Calculations on Cu3NbSe2S2 in Cmm2 with DFT-r2SCAN (remark: signs depend on the cell's orientation) yield an electrooptic constant r51 of -0.94 pm/V, an electrooptic constant r13 of -0.80 pm/V, an electrooptic constant r23 of 0.75 pm/V, an electrooptic constant r42 of 0.69 pm/V and an electrooptic constant r33 of 0.63 pm/V.